Formula  Space group  System  Functional  Remark  Result
Na2SnI4  C2/m  gap: HSE06, wavelength: 589, thickness: 500  r2SCAN with independent particles and HSE06's gap, at 589 nm  -  n at 589 nm (for ħω < direct Eg) 2.51; birefringence at 589 nm (if below the direct band gap) 0.688
SnCN2  R-3m  -  HSEsol  -  calculated band gap Eg 1.00 eV
orthorhombic VLi2Br4  Cmmm, orthorhombic  -  r2SCAN+U+rVV10  -  calculated density 4.02 g/cm^3; ΔE vs. competing phases 0 meV/atom
orthorhombic MnYGe  Pnma, orthorhombic  -  r2SCAN  -  maximum magnetic moment on an individual atom 3.84 μ_B; μ_0M_s 0.00 T; absolute DOS spin polarization at EF 0.0 %; energy gain of the FM state over the most stable alternative spin configuration -75 meV per magnetic atom
cubic CuAgTl2F6  Fm-3m, cubic  -  HSE06  -  μ_0M_s 0.00 T
rhombohedral Pb2InTe  R-3m, rhombohedral  wavelength: 532, thickness: 10  PBE, for the best-conducting or the mean polarisation  -  ħω_p of the lowest plasmon (most conductive polarisation or polarisation average) 12.55 eV
hexagonal PdRhCo6  P-6m2, hexagonal  -  r2SCAN  -  calculated density 9.93 g/cm^3; ΔE vs. competing phases 25 meV/atom; atomization energy per atom 4.72 eV per atom; DOS at the Fermi level 0.82 per eV per atom
hexagonal Zn4NiLa  P-6m2, hexagonal  -  r2SCAN  -  mean atomic volume 16.9 Å^3/atom
monoclinic TiSe2S  P21/m, monoclinic  -  HSE06  -  calculated band gap Eg 0.63 eV
tetragonal CrLiK2F6  P4/mmm, tetragonal  -  r2SCAN+U  -  mean atomic volume 13.3 Å^3/atom
tetragonal Ga3MnTh  P42/mmc, tetragonal  -  r2SCAN  -  calculated density 8.62 g/cm^3; ΔE vs. competing phases 41 meV/atom; atomization energy per atom 4.04 eV per atom; DOS at the Fermi level 0.34 per eV per atom
monoclinic VTaCa2O6  P21/c, monoclinic  -  PBE  -  maximum magnetic moment on an individual atom 1.36 μ_B; μ_0M_s 0.00 T; absolute DOS spin polarization at EF 0.0 %; energy gain of the FM state over the most stable alternative spin configuration -18 meV per magnetic atom
tetragonal FeK2GeTe4  I-42m, tetragonal  -  r2SCAN  -  maximum magnetic moment on an individual atom 3.44 μ_B; μ_0M_s 0.18 T
tetragonal AuBa2Li6  P4mm, tetragonal  -  r2SCAN+rVV10  -  calculated density 3.26 g/cm^3; atomization energy per atom 2.13 eV per atom; DOS at the Fermi level 0.64 per eV per atom
orthorhombic VTa2O3  Imma, orthorhombic  -  PBE  -  total magnetic moment per atom 0.00 μB per atom
SnO  Pmn21  sheet, 2 layers  optB86b-vdW  doubtful: it includes the strain energy of another functional's geometry  energy of cleavage 0.39 J m⁻²